Simulation summary

PET-OMat-S (machine-learned potential) run on hexagonal Bi2Pd3Hf3Sb (P-6) finished: unit cell volume = 188.0 Å³, number of atoms in the cell = 9, volume per atom = 20.89 Å³
DFT (LDA) run on cubic Ga7Cd (Fm-3m) finished: unit cell volume = 570.1 Å³, number of atoms in the cell = 32, volume per atom = 17.82 Å³
DFT (PBE) run on monoclinic MoTiH (Cm) finished: unit cell volume = 69.09 Å³, number of formula units Z = 2
DFT (r2SCAN) run on monoclinic CaMgTe2O6 (C2/c) finished: unit cell volume (40 atoms) = 661.6 Å³
DFT (r2SCAN) run on tetragonal In5AgHf4 (P4/mmm) finished: unit cell volume (Z = 1) = 210.3 Å³, volume per atom = 21.03 Å³
PET-OMat-S (machine-learned potential) run on hexagonal PtAu2 (P6_3/mmc) finished: unit cell volume (Z = 2) = 104.6 Å³
DFT (r2SCAN) run on monoclinic Ru2Ga2Cu3CaO12 (C2/m) finished: unit cell volume (40 atoms) = 399.6 Å³
DFT (r2SCAN) run on Pb2LaNbO6 (C2/m) finished: unit cell volume = 311.3 Å³, number of atoms in the cell = 20
DFT (PBEsol) run on tetragonal TiZrHf2S8 (I-42m) finished: unit cell volume = 471.1 Å³, number of atoms in the cell = 24
r2SCAN+rVV10 run on monoclinic InRbP2S7 (C2) finished: unit cell volume = 552.2 Å³, number of formula units Z = 2
DFT (r2SCAN) run on monoclinic Sn3PtLa2 (Cm) finished: unit cell volume (Z = 2) = 319.4 Å³
hybrid DFT (HSE06) run on trigonal Zn4Hg3CdSe8 (P3m1) finished: unit cell volume (16 atoms) = 418.9 Å³, volume per atom = 26.18 Å³
HISS run on tetragonal WTi5 (P4/mmm) finished: unit cell volume = 102.2 Å³, number of atoms in the cell = 6
DFT (r2SCAN) run on tetragonal PtMnBiO6 (P4_2nm) finished: unit cell volume = 209.3 Å³, number of atoms in the cell = 18, volume per atom = 11.63 Å³
PET-OMat-S (machine-learned potential) run on tetragonal Fe2LaSi2 (I4/mmm) finished: unit cell volume (Z = 2) = 163.2 Å³
DFT (PBE) run on cinnabar-type CdTe finished: unit cell volume = 191.6 Å³, number of atoms in the cell = 6
PET-OMAD-S+D3(BJ) (machine-learned potential) run on YTa7O19 (P-6c2) finished: unit cell volume (Z = 2) = 652.2 Å³, volume per atom = 12.08 Å³
PBE+U run on orthorhombic VAgCsF6 (Imma) finished: unit cell volume = 655.9 Å³, number of atoms in the cell = 36
DFT (r2SCAN) run on tetragonal UO6S (P4_122) finished: unit cell volume = 608.3 Å³, number of formula units Z = 4
DFT (LDA) run on tetragonal IrRu (P4/mmm) finished: unit cell volume (Z = 1) = 26.92 Å³, volume per atom = 13.46 Å³
DFT (LDA) run on CoPtGe2 (P21) finished: unit cell volume = 112.9 Å³, number of formula units Z = 2
DFT (r2SCAN) run on orthorhombic ScSmS3 (Pnma) finished: unit cell volume = 437.2 Å³, number of atoms in the cell = 20
DFT (PBEsol) run on CuPt-ordered Ga0.5Al0.5As finished: unit cell volume (hexagonal axes, 12 atoms) = 276.0 Å³
DFT (PBE) run on tetragonal IrLaSi3 (I4mm) finished: unit cell volume (Z = 2) = 182.8 Å³